DFT results

crystal & space group & theory & E$_{surf}$ for the lowest-energy termination of the most easily formed face [J m-2] & work function of the most stable termination of the lowest-energy surface [eV] \\
\hline
Ba$_{2}$HfTi$_{4}$O$_{7}$N$_{2}$ & I4/mmm & r²SCAN & 0.56 & 1.21 \\